First-principles data

[LDA] Cs2HgF6 (Fm-3m, #225): unit cell volume = 660.6 Å³, number of formula units Z = 4
[PET-OMat-S (machine-learned potential)] ordered CGe0.5Si2.5 (P3m1, #156): volume of the unit cell (8 atoms) = 119.4 Å³, volume per atom = 14.93 Å³
[PBE+U] Eu6FeNiTl (Immm): cell volume V = 1187 Å³, number of atoms in the cell = 36
[r2SCAN+U] AgCu3Ni4O12 (Im-3): cell volume (40 atoms) = 370.8 Å³
[r2SCAN+rVV10] LaThI (P63mc): cell volume = 209.6 Å³, number of formula units Z = 2
[HSE06] ZrTi5Ga2C2 (Amm2, #38): volume of the unit cell (20 atoms) = 290.4 Å³
[BEEF-vdW] Lu2RuP (Amm2): conventional cell volume (Z = 2) = 158.4 Å³
[PET-OMat-S (machine-learned potential)] HfSH2 (I4mm): unit-cell volume (Z = 2) = 93.84 Å³, volume per atom = 11.73 Å³
[HSE06] Ti2O3 (C2/m) (remark: doubtful: it relaxed to a cell whose proportions differ from the given one's by over 8%): cell volume V = 107.3 Å³, number of formula units Z = 2
[EAM (force field)] TaAl (R-3m, #166) (remark: doubtful: it relaxed to a cell whose proportions differ from the given one's by over 8%): conventional cell volume (hexagonal axes, Z = 3) = 105.4 Å³
[PBE] W4Mo (C2/m): unit cell volume = 159.7 Å³, number of atoms in the cell = 10, volume per atom = 15.97 Å³
[MACE-MPA-0 (machine-learned potential)] In8O8STe3 (P4/mmm, #123): volume of the conventional unit cell = 349.7 Å³, number of formula units Z = 1
[PET-MAD-S 1.6 (machine-learned potential)] ZrIrAs (P-62m, #189): cell volume (Z = 3) = 149.5 Å³
[r2SCAN] Sc5Al2N7 (C2/m, #12): unit cell volume = 298.1 Å³, number of atoms in the cell = 28
[HSE06+D3] Pd3Pb (Pm-3m, #221): volume of the conventional unit cell (4 atoms) = 63.56 Å³
[PET-OMAD-S (machine-learned potential)] YScAlN3 (I4mm, #107): conventional cell volume = 139.6 Å³, number of formula units Z = 2
[SCAN] RaAs2O6 (P-31m, #162): volume of the unit cell = 126.2 Å³, number of formula units Z = 1
[LDA] Ga3SbTe2 (P-3m1, #164): volume of the conventional unit cell = 141.8 Å³, number of atoms in the cell = 6
[SevenNet-0+D3(BJ) (machine-learned potential)] Cs2Na2ZrSe4 (C222): unit cell volume (18 atoms) = 629.0 Å³
[rVV10] Sr2HfZrO6 (Amm2, #38): unit cell volume = 290.6 Å³, number of formula units Z = 2
[optB88-vdW] fluorite-type LuH2 (Fm-3m): unit-cell volume = 125.5 Å³, number of atoms in the cell = 12
[r2SCAN] Ba3Ta4O12 (Im-3m): cell volume V (Z = 2) = 529.3 Å³
[LAK] ZrPt2Ag (I4/mmm, #139): cell volume = 141.4 Å³, number of atoms in the cell = 8
[r2SCAN] Ca2Ir3O8 (R-3m, #166): conventional cell volume (hexagonal axes) = 508.2 Å³, number of formula units Z = 3, volume per atom = 13.03 Å³
[r2SCAN] LiAu2Sn (P63/mmc): unit cell volume (8 atoms) = 151.8 Å³
[r2SCAN+SOC] W2Ru3Ir3 (Amm2, #38): unit cell volume = 227.4 Å³, number of formula units Z = 2, volume per atom = 14.21 Å³
[PBEsol] ScCuCd (P-62m): unit-cell volume = 159.6 Å³, number of atoms in the cell = 9
[HSEsol] Li4RaBaTe4 (Cmmm): unit cell volume = 561.4 Å³, number of formula units Z = 2, volume per atom = 28.07 Å³
[PET-OMAD-S+D3(BJ) (machine-learned potential)] Cu2InGaSe4 (I-4, #82): cell volume (16 atoms) = 352.2 Å³
[PBE] HfNbSi2O8 (P-4m2, #115): unit-cell volume = 123.6 Å³, number of atoms in the cell = 12
[PBEsol] CsLiSnCl6 (P312, #149): volume of the conventional unit cell = 282.5 Å³, number of atoms in the cell = 9, volume per atom = 31.38 Å³
[r2SCAN] MgFe2RuO6 (R3): volume of the unit cell (hexagonal axes) = 306.0 Å³, number of formula units Z = 3